Computed values

Task: estimate the r2SCAN+rVV10 result for RbNdTeSe (R3m).
Answer: electron mass (in the ab plane) 0.45 m_e and electron mass (along c) 0.74 m_e

Task: estimate the r2SCAN+rVV10 result for C13H14O3S2 (P21).
Answer: electron mass (along b) 5.6 m_e and electron mass (at 4° from the normal to the ab plane) 18 m_e

Task: estimate the r2SCAN+rVV10 result for CsAgO (I4/mmm).
Answer: electron mass (in the ab plane) 0.32 m_e and electron mass (along c) 1.1 m_e

Q: What does r2SCAN+rVV10 give for YMnInSe3 (P21/m)?
A: The electron mass (at 8° from the normal to the ab plane) is 0.67 m_e, the electron mass (at 8° from a) is 1.3 m_e and the electron mass (along b) is 1.4 m_e.

Q: What does r2SCAN+rVV10 give for C24H20N2O10 (P1)?
A: The electron mass (at 2° from a) is 1.6 m_e.

Task: estimate the DFT-r2SCAN result for Li5NbO5 (C2/m).
Answer: electron mass (along b) 0.61 m_e, electron mass (at 29° from the normal to the ab plane) 1.6 m_e and electron mass (at 29° from a) 6.6 m_e

Q: What does DFT-r2SCAN give for BaAg2SiS4 (I222)?
A: The electron mass (along a) is 0.23 m_e, the electron mass (along b) is 0.29 m_e and the electron mass (along c) is 0.45 m_e.

Q: What does DFT-r2SCAN give for Mg3(BO3)F3 (P63/m)?
A: The electron mass (in the ab plane) is 0.59 m_e and the electron mass (along c) is 0.42 m_e.

Task: estimate the r2SCAN+rVV10 result for Li4RaBi2 (R-3m).
Answer: electron mass (in the ab plane) 0.44 m_e and electron mass (along c) 0.26 m_e

Q: What does r2SCAN+rVV10 give for Tl3Sr2US6 (C2/m)?
A: The electron mass (along a) is 1.9 m_e and the electron mass (along b) is 23 m_e.

Q: What does r2SCAN+rVV10 give for C22H24N4O8 (P-1)?
A: The electron mass (at 4° from a) is 2.2 m_e and the electron mass (at 5° from the normal to the ac plane) is 6.8 m_e.

Task: estimate the DFT-r2SCAN result for alpha-thulium disilicate.
Answer: electron mass (at 4° from the normal to the ab plane) 0.48 m_e, electron mass (at 17° from a) 0.53 m_e and electron mass (at 19° from the normal to the ac plane) 0.54 m_e

Q: What does DFT-r2SCAN give for Rb3Cd2Cl2F5 (I4/mmm)?
A: The electron mass (in the ab plane) is 0.51 m_e and the electron mass (along c) is 0.47 m_e.

Q: What does DFT-r2SCAN give for BaGaIO6 (P312)?
A: The electron mass (in the ab plane) is 0.58 m_e and the electron mass (along c) is 0.72 m_e.

Task: estimate the DFT-r2SCAN result for Sr3WN4 (C2/c).
Answer: electron mass (at 15° from c) 0.78 m_e, electron mass (at 15° from the normal to the bc plane) 0.93 m_e and electron mass (along b) 1.1 m_e

Task: estimate the r2SCAN+rVV10 result for AuAsS (Pca21).
Answer: electron mass (along c) 0.25 m_e, electron mass (along b) 0.56 m_e and electron mass (along a) 0.64 m_e

Task: estimate the r2SCAN+rVV10 result for C9H11NO5 (P21).
Answer: electron mass (at 13° from c) 7.4 m_e, electron mass (along b) 8.4 m_e and electron mass (at 13° from the normal to the bc plane) 24 m_e

Q: What does DFT-r2SCAN give for BaZn3(BO3)2F2 (P-3)?
A: The electron mass (in the ab plane) is 0.44 m_e and the electron mass (along c) is 0.51 m_e.

Q: What does DFT-r2SCAN give for Tl5AtF8 (I-4)?
A: The electron mass (in the ab plane) is 1.5 m_e and the electron mass (along c) is 1.6 m_e.

Q: What does DFT-r2SCAN give for NaLa2GaS5 (Cmc21)?
A: The electron mass (along a) is 0.30 m_e, the electron mass (along c) is 1.3 m_e and the electron mass (along b) is 4.2 m_e.

Q: What does DFT-r2SCAN give for Na2BrF8 (C2/m)?
A: The electron mass (at 2° from c) is 29 m_e.

Q: What does r2SCAN+rVV10 give for C24H12B2N4S4 (P-1)?
A: The electron mass (at 10° from b) is 1.6 m_e, the electron mass (at 13° from a) is 10 m_e and the electron mass (at 13° from c) is 15 m_e.

Task: estimate the r2SCAN+rVV10 result for NaTlBaCl6 (P312).
Answer: electron mass (in the ab plane) 1.2 m_e and electron mass (along c) 0.83 m_e

Q: What does DFT-r2SCAN give for Li3Bi2ScS6 (C2/m)?
A: The electron mass (at 2° from the normal to the ab plane) is 3.3 m_e and the electron mass (across that direction) is 0.34 m_e.